Calculated properties

Task: estimate the HISS result for Sr$_{2}$VInAl$_{2}$S$_{8}$ (P-42m) (remark: another spin order may be lower).
Answer: total magnetic moment 2.00 μB per formula unit

Q: What does AM05 give for Ba$_{2}$OsP$_{2}$ (I4/mmm)?
A: The net magnetic moment is 0.20 μB per formula unit.

Task: estimate the HSE06 result for Cr$_{3}$Ge$_{5}$Se$_{2}$Te$_{6}$ (Cm) (remark: another spin order may be lower).
Answer: net moment 12.08 μB/formula unit

Task: estimate the HSE06 result for BiVS$_{2}$Se$_{2}$ (P3m1) (remark: another spin order may be lower).
Answer: total magnetic moment 0.95 μB/formula unit

Task: estimate the r2SCAN result for Zr2VCrAs2 (zirconium vanadium chromium arsenide) (Immm, No. 71).
Answer: total magnetic moment 0.97 μB per formula unit

Q: What does PBEsol give for Nb$_{2}$RuCo$_{3}$ (P6$_{3}$/mmc) (remark: another spin order may be lower)?
A: The total magnetic moment per formula unit is 1.13 Bohr magnetons.

Task: estimate the WC result for ScMnCuPt (F-43m) (remark: another spin order may be lower).
Answer: total magnetic moment 4.18 μB per formula unit

Task: estimate the r2SCAN+rVV10 result for In$_{3}$Ga$_{2}$Sb$_{5}$ (Cmc2$_{1}$).
Answer: total magnetic moment 0.00 μB per formula unit

Q: What does r2SCAN give for Ti$_{4}$CuAu$_{3}$ (P4mm)?
A: The net magnetic moment is 0.00 μB/formula unit.

Q: What does PBE give for Li$_{3}$Y$_{2}$Sb$_{3}$ (R-3m)?
A: The total magnetic moment per formula unit is 0.00 μB.

Q: What does r2SCAN give for K$_{3}$Y(BO$_{3}$)$_{2}$ (P-3m1)?
A: The magnetic moment per formula unit is 0.00 μB.

Task: estimate the r2SCAN result for NbRu$_{5}$Ga$_{4}$ (P4/mmm).
Answer: magnetic moment 0.00 μB per formula unit